Crystal; Symmetry; Method; Result
K2HgNpCl6; R3; r2SCAN+rVV10; "convex hull distance ΔE_hull 120 meV/atom; E_coh per atom 3.53 eV/atom; mass per unit volume 3.42 g/cm³; formation enthalpy with spin-orbit coupling -1.978 eV/atom"
FrScF4; Cmcm; DFT (r2SCAN); "convex hull distance ΔE_hull 4 meV/atom; mass per unit volume 4.70 g/cm³; formation enthalpy with spin-orbit coupling -3.856 eV/atom"
cesium gold fluoride (Cs3AuF8); P63mc, #186; DFT (r2SCAN); "convex hull distance ΔE_hull 26 meV/atom; E_coh per atom 3.11 eV/atom; mass per unit volume 4.87 g/cm³; formation enthalpy with spin-orbit coupling -2.096 eV/atom"
intermetallic Fr2CdSn; Cmcm, #63; DFT (r2SCAN); "convex hull distance ΔE_hull 0.0 meV/atom; mass per unit volume 5.75 g/cm³; formation enthalpy with spin-orbit coupling -0.255 eV/atom"
Rb3Tl3MnCl8; R-3m; r2SCAN+U+rVV10; "convex hull distance ΔE_hull 54 meV/atom; mass per unit volume 3.91 g/cm³; formation enthalpy with spin-orbit coupling -1.616 eV/atom"
Ba2NiMnClF7; P21/m, #11; r2SCAN+U; "convex hull distance ΔE_hull 0.0 meV/atom; mass per unit volume 4.79 g/cm³"
barium gold germanide (Ba4Au3Ge5); P-6m2, #187; DFT (r2SCAN); "convex hull distance ΔE_hull 69 meV/atom; E_coh per atom 3.83 eV/atom; mass per unit volume 7.35 g/cm³; formation enthalpy with spin-orbit coupling -0.685 eV/atom"
BaSrYNbO6; P222, #16; DFT (r2SCAN); "convex hull distance ΔE_hull 14 meV/atom; E_coh per atom 6.52 eV/atom; mass per unit volume 5.70 g/cm³"
C10H20N2O6; P21/c, #14; r2SCAN+rVV10; "convex hull distance ΔE_hull 166 meV/atom; E_coh per atom 4.40 eV/atom; mass per unit volume 1.37 g/cm³"
copper aluminum bromide (CuAl2Br8); C2/m, #12; r2SCAN+U+rVV10; "convex hull distance ΔE_hull 12 meV/atom; mass per unit volume 3.77 g/cm³"
C10H12CdO8; C2/c; r2SCAN+rVV10; "convex hull distance ΔE_hull 174 meV/atom; E_coh per atom 4.78 eV/atom; mass per unit volume 2.21 g/cm³"
sodium thallium bromide (Na3TlBr6); P21/c, #14; r2SCAN+rVV10; "convex hull distance ΔE_hull 21 meV/atom; E_coh per atom 2.75 eV/atom; mass per unit volume 4.43 g/cm³; formation enthalpy with spin-orbit coupling -1.280 eV/atom"
ZrAsO4; Cm, #8; DFT (r2SCAN); "convex hull distance ΔE_hull 45 meV/atom; E_coh per atom 5.81 eV/atom; mass per unit volume 4.28 g/cm³"
cesium sodium chloride (CsNa2Cl3); Immm, #71; r2SCAN+rVV10; "convex hull distance ΔE_hull 34 meV/atom; E_coh per atom 3.34 eV/atom; mass per unit volume 2.75 g/cm³"
CmTiO3Cl; C2/m; DFT (r2SCAN); "convex hull distance ΔE_hull 3 meV/atom; E_coh per atom 6.34 eV/atom; mass per unit volume 6.68 g/cm³; total magnetic moment 0.00 μB per formula unit; formation enthalpy with spin-orbit coupling -3.283 eV/atom"
BaPu(BO3)2; R-3, #148; DFT (r2SCAN); "convex hull distance ΔE_hull 57 meV/atom; E_coh per atom 6.52 eV/atom; mass per unit volume 5.78 g/cm³; formation enthalpy with spin-orbit coupling -3.074 eV/atom"